Computed values

| formula | space group | system | method | cleavage energy [J/m2] |
|---|---|---|---|---|
| Pt₃SSe₅ | Cm | nanosheet, 2 layers | PBE+D3(BJ) | 0.68 |
| ordered SnS₁.₅Se₀.₅ | Pmn2₁ | nanosheet, 1 layer | PET-OMat-S+D3(BJ) (machine-learned potential) | 0.33 |
| VHfS₄ | C2/m | nanosheet, 2 layers | PBE+D3(BJ) | 0.50 |
| Bi₃SbSe₂Te₄ | Pm | nanosheet, 2 layers | PBE+D3(BJ) | 0.44 |